{"compound": "Sn4Ni3", "space_group": "C2/m", "method": "PBEsol", "conventional cell volume (14 atoms) [Å³]": 244.6}
{"compound": "CuPdCo6", "space_group": "Pmm2", "method": "PBEsol", "conventional cell volume [Å³]": 88.76, "number of formula units Z": 1}
{"compound": "Pt6GeSi2", "space_group": "Cmcm", "method": "r2SCAN", "conventional cell volume [Å³]": 570.9, "number of atoms in the cell": 36}
{"compound": "SrRu2HfO6", "space_group": "Fm-3m", "method": "PBEsol", "conventional cell volume (Z = 4) [Å³]": 462.4, "volume per atom [Å³]": 11.56}
{"compound": "NbScY2O7", "space_group": "Cm", "method": "PET-OMAD-S (machine-learned potential)", "conventional cell volume [Å³]": 342.2, "number of formula units Z": 2}
{"compound": "AmYbO4", "space_group": "R-3m", "method": "r2SCAN", "conventional cell volume (hexagonal axes) [Å³]": 221.8, "number of formula units Z": 3}
{"compound": "PdCsBr3", "space_group": "C2/m", "method": "r2SCAN+rVV10", "conventional cell volume [Å³]": 739.2, "number of atoms in the cell": 20}
{"compound": "galena (PbS)", "space_group": "Fm-3m", "method": "PBE", "conventional cell volume (8 atoms) [Å³]": 217.0}